Calculated properties

formula & space group & functional & result \\
\hline
PdNaH$_{2}$ & P4/mmm, no. 123 & r2SCAN & Pd 4d PDOS per atom integrated over occupied states 9.4; occupied Pd 4d band centre relative to E$_{F}$ -3.02 eV; H 1s PDOS per atom integrated over occupied states 1.3; occupied H 1s band centre relative to E$_{F}$ -5.54 eV \\
Sr$_{6}$YRhB$_{6}$O$_{18}$ & R-3, no. 148 & r2SCAN & O 2p PDOS per atom integrated over occupied states 5.0; mean energy of the filled oxygen 2p states measured from the valence band edge -3.34 eV \\
Pd$_{2}$NbP$_{2}$ & P-3m1, no. 164 & r²SCAN+rVV10 & heat of formation -0.59 eV per atom \\
AgYO$_{2}$ & R-3m, no. 166 & HSE06 & theoretical lowest direct bandgap 4.36 eV; theoretical band gap including spin-orbit coupling 3.80 eV \\